At the r2SCAN shifted to the HSE06 gap level, cesium metatitanate in Cmcm shows a direct absorption onset at α = 1 μm⁻¹ of 5.34 eV, a computed energy difference ΔE (absorption onset minus band gap) of 0.22 eV, a direct absorption onset at α = 10 μm⁻¹ of 5.66 eV, an optical absorption coefficient for vertical transitions at a wavelength of 589 nm of 0.00 per μm and an ideal PCE at 0.5 μm absorber thickness (direct transitions only) of 0.0 %.
According to r2SCAN+rVV10 shifted to the HSE06 gap, CsLaS2 in R-3m has a direct absorption onset at α = 1 μm⁻¹ of 3.53 eV, a computed energy difference ΔE (absorption onset minus band gap) of 0.21 eV, a direct absorption onset at α = 10 μm⁻¹ of 3.73 eV, an optical absorption coefficient for vertical transitions at a wavelength of 589 nm of 0.00 per μm and an ideal PCE at 0.5 μm absorber thickness (direct transitions only) of 1.0 %.
At the r2SCAN+rVV10 shifted to the HSE06 gap level, Cs3OCl in Pnma shows a direct absorption onset at α = 1 μm⁻¹ of 3.47 eV, a computed energy difference ΔE (absorption onset minus band gap) of 0.40 eV, a direct absorption onset at α = 10 μm⁻¹ of 4.21 eV, an optical absorption coefficient for vertical transitions at a wavelength of 589 nm of 0.00 per μm and an ideal PCE at 0.5 μm absorber thickness (direct transitions only) of 1.3 %.